According to r2SCAN meta-GGA, SrAuSi2P3 (space group P2_1/m, monoclinic) has a unit cell volume (14 atoms) of 313.6 Å³ and a volume per atom of 22.40 Å³.
According to optPBE-vdW, PdNiP (space group P-62m, hexagonal) has a unit cell volume (9 atoms) of 117.2 Å³.
At the PET-MAD-S 1.6 (machine-learned potential) level, In2GaAlSe4 (space group C2, monoclinic) (remark: doubtful: it relaxed to a cell whose proportions differ from the given one's by over 8%) shows a unit cell volume (16 atoms) of 449.4 Å³.
According to PET-OMat-S (machine-learned potential), Ca2HfZrN4 (space group P2/m, monoclinic) has a unit cell volume of 106.3 Å³ and a number of formula units Z of 1.